DFT results

## B in Ru at 750 K
r²SCAN results
grain boundary segregation free energy: -1.577 eV
E_seg,min: -2.111 eV
volume misfit of the solute atom: 8.719 Å³